Task: estimate the DFT (r2SCAN) result for SrPd2GaAl in #129.
Answer: interband contribution to ε2 at 3 eV 4.9 and interband contribution to ε2 at 5 eV 5.0

Task: estimate the DFT (r2SCAN) result for Ba2SrAl2Sn2 in #71.
Answer: interband contribution to ε2 at 0.5 eV 4.9, interband contribution to ε2 at 0.75 eV 7.5, interband contribution to ε2 at 1 eV 12, interband contribution to ε2 at 1.25 eV 11, interband contribution to ε2 at 1.5 eV 12 and interband contribution to ε2 at 2 eV 15

Q: What does DFT (r2SCAN) give for Sn in #141?
A: The interband contribution to ε2 at 0.5 eV is 100, the interband contribution to ε2 at 0.75 eV is 53, the interband contribution to ε2 at 1 eV is 67, the interband contribution to ε2 at 1.25 eV is 56, the interband contribution to ε2 at 1.5 eV is 31 and the interband contribution to ε2 at 2 eV is 19.

Task: estimate the DFT (r2SCAN) result for PdAgAuIn in #216.
Answer: interband contribution to ε2 at 0.5 eV 42, interband contribution to ε2 at 0.75 eV 8.9, interband contribution to ε2 at 1 eV 3.5, interband contribution to ε2 at 1.25 eV 1.8, interband contribution to ε2 at 1.5 eV 1.1 and interband contribution to ε2 at 2 eV 1.3

Task: estimate the DFT (r2SCAN) result for EuAg5 in P6/mmm.
Answer: interband contribution to ε2 at 0.5 eV 65, interband contribution to ε2 at 0.75 eV 33, interband contribution to ε2 at 1 eV 23, interband contribution to ε2 at 1.25 eV 17, interband contribution to ε2 at 1.5 eV 15 and interband contribution to ε2 at 2 eV 6.9

Task: estimate the DFT (r2SCAN) result for CaCuAu in #187.
Answer: interband contribution to ε2 at 0.5 eV 38, interband contribution to ε2 at 0.75 eV 7.9, interband contribution to ε2 at 1 eV 3.6, interband contribution to ε2 at 1.25 eV 6.9, interband contribution to ε2 at 1.5 eV 19 and interband contribution to ε2 at 2 eV 7.1

Q: What does r2SCAN+rVV10 give for SrAgCl4 in Pmmn?
A: The interband contribution to ε2 at 3 eV is 0.43 and the interband contribution to ε2 at 5 eV is 0.17.

Task: estimate the DFT (r2SCAN) result for Sc2Pd2Si in #15.
Answer: interband contribution to ε2 at 0.5 eV 59, interband contribution to ε2 at 0.75 eV 45, interband contribution to ε2 at 1 eV 39, interband contribution to ε2 at 1.25 eV 34, interband contribution to ε2 at 1.5 eV 26 and interband contribution to ε2 at 2 eV 16

Q: What does DFT (r2SCAN) give for TiCoPdGa in #216?
A: The interband contribution to ε2 at 3 eV is 19 and the interband contribution to ε2 at 5 eV is 12.

Q: What does DFT (r2SCAN) give for Ag2AuSb in #139?
A: The interband contribution to ε2 at 3 eV is 9.2 and the interband contribution to ε2 at 5 eV is 5.2.

Task: estimate the DFT (r2SCAN) result for WPd4 in #166.
Answer: interband contribution to ε2 at 3 eV 14 and interband contribution to ε2 at 5 eV 6.9

Task: estimate the DFT (r2SCAN) result for LaRuGe in I4/mmm.
Answer: interband contribution to ε2 at 0.5 eV 22, interband contribution to ε2 at 0.75 eV 17, interband contribution to ε2 at 1 eV 14, interband contribution to ε2 at 1.25 eV 22, interband contribution to ε2 at 1.5 eV 22 and interband contribution to ε2 at 2 eV 23

Q: What does DFT (r2SCAN) give for SrZnIn in C2/m?
A: The interband contribution to ε2 at 3 eV is 12 and the interband contribution to ε2 at 5 eV is 3.9.

Q: What does r2SCAN+U give for SrMnAsO6 in #149?
A: The interband contribution to ε2 at 0.5 eV is 12, the interband contribution to ε2 at 0.75 eV is 10, the interband contribution to ε2 at 1 eV is 6.5, the interband contribution to ε2 at 1.25 eV is 4.1, the interband contribution to ε2 at 1.5 eV is 0.95 and the interband contribution to ε2 at 2 eV is 0.24.

Q: What does DFT (r2SCAN) give for CuIn3Ga3Ge2 in #189?
A: The interband contribution to ε2 at 0.5 eV is 176, the interband contribution to ε2 at 0.75 eV is 106, the interband contribution to ε2 at 1 eV is 97, the interband contribution to ε2 at 1.25 eV is 70, the interband contribution to ε2 at 1.5 eV is 58 and the interband contribution to ε2 at 2 eV is 31.

Task: estimate the DFT (r2SCAN) result for Co7Ga in #225.
Answer: interband contribution to ε2 at 3 eV 14 and interband contribution to ε2 at 5 eV 5.6

Q: What does DFT (r2SCAN) give for MgAu5 in P-62m?
A: The interband contribution to ε2 at 3 eV is 5.8 and the interband contribution to ε2 at 5 eV is 4.7.

Q: What does DFT (r2SCAN) give for YMgIrPd in #216?
A: The interband contribution to ε2 at 0.5 eV is 187, the interband contribution to ε2 at 0.75 eV is 65, the interband contribution to ε2 at 1 eV is 54, the interband contribution to ε2 at 1.25 eV is 34, the interband contribution to ε2 at 1.5 eV is 24 and the interband contribution to ε2 at 2 eV is 11.

Task: estimate the r2SCAN+rVV10 result for La4As3Se in #47.
Answer: interband contribution to ε2 at 3 eV 7.0 and interband contribution to ε2 at 5 eV 7.5

Q: What does DFT (r2SCAN) give for Hf5BN4 in #87?
A: The interband contribution to ε2 at 0.5 eV is 58, the interband contribution to ε2 at 0.75 eV is 35, the interband contribution to ε2 at 1 eV is 14, the interband contribution to ε2 at 1.25 eV is 8.5, the interband contribution to ε2 at 1.5 eV is 5.4 and the interband contribution to ε2 at 2 eV is 3.7.

Q: What does DFT (r2SCAN) give for Ti2RhZn in #123?
A: The interband contribution to ε2 at 0.5 eV is 60, the interband contribution to ε2 at 0.75 eV is 40, the interband contribution to ε2 at 1 eV is 30, the interband contribution to ε2 at 1.25 eV is 27, the interband contribution to ε2 at 1.5 eV is 26 and the interband contribution to ε2 at 2 eV is 19.

Q: What does r2SCAN+rVV10 give for La4Y3ScTe8 in #166?
A: The interband contribution to ε2 at 3 eV is 2.0 and the interband contribution to ε2 at 5 eV is 9.8.

Q: What does DFT (r2SCAN) give for LaYIrGa in Amm2?
A: The interband contribution to ε2 at 0.5 eV is 49, the interband contribution to ε2 at 0.75 eV is 36, the interband contribution to ε2 at 1 eV is 30, the interband contribution to ε2 at 1.25 eV is 31, the interband contribution to ε2 at 1.5 eV is 21 and the interband contribution to ε2 at 2 eV is 17.

Task: estimate the DFT (r2SCAN) result for Ca2Fe2Co3C4 in #69.
Answer: interband contribution to ε2 at 0.5 eV 15, interband contribution to ε2 at 0.75 eV 16, interband contribution to ε2 at 1 eV 25, interband contribution to ε2 at 1.25 eV 26, interband contribution to ε2 at 1.5 eV 23 and interband contribution to ε2 at 2 eV 21

Q: What does DFT (r2SCAN) give for Y3Ga3Si2 in #63?
A: The interband contribution to ε2 at 3 eV is 14 and the interband contribution to ε2 at 5 eV is 9.7.

Task: estimate the DFT (r2SCAN) result for Ni4IrPd3 in #139.
Answer: interband contribution to ε2 at 3 eV 12 and interband contribution to ε2 at 5 eV 5.0

Q: What does DFT (r2SCAN) give for MnAuSb in F-43m?
A: The interband contribution to ε2 at 0.5 eV is 20, the interband contribution to ε2 at 0.75 eV is 16, the interband contribution to ε2 at 1 eV is 25, the interband contribution to ε2 at 1.25 eV is 25, the interband contribution to ε2 at 1.5 eV is 23 and the interband contribution to ε2 at 2 eV is 19.

Task: estimate the DFT (r2SCAN) result for Zr2Al3Si2 in #12.
Answer: interband contribution to ε2 at 0.5 eV 67, interband contribution to ε2 at 0.75 eV 45, interband contribution to ε2 at 1 eV 32, interband contribution to ε2 at 1.25 eV 26, interband contribution to ε2 at 1.5 eV 24 and interband contribution to ε2 at 2 eV 20

Q: What does DFT (r2SCAN) give for AcPd4Cd in F-43m?
A: The interband contribution to ε2 at 3 eV is 8.5 and the interband contribution to ε2 at 5 eV is 8.2.

Q: What does DFT (r2SCAN) give for Ti3Rh2Sn3 in #189?
A: The interband contribution to ε2 at 0.5 eV is 46, the interband contribution to ε2 at 0.75 eV is 50, the interband contribution to ε2 at 1 eV is 40, the interband contribution to ε2 at 1.25 eV is 42, the interband contribution to ε2 at 1.5 eV is 34 and the interband contribution to ε2 at 2 eV is 22.

Task: estimate the DFT (r2SCAN) result for Hf3NbGa2 in #65.
Answer: interband contribution to ε2 at 3 eV 16 and interband contribution to ε2 at 5 eV 11

Task: estimate the DFT (r2SCAN) result for La2Ag4In5 in #71.
Answer: interband contribution to ε2 at 0.5 eV 68, interband contribution to ε2 at 0.75 eV 48, interband contribution to ε2 at 1 eV 34, interband contribution to ε2 at 1.25 eV 35, interband contribution to ε2 at 1.5 eV 35 and interband contribution to ε2 at 2 eV 23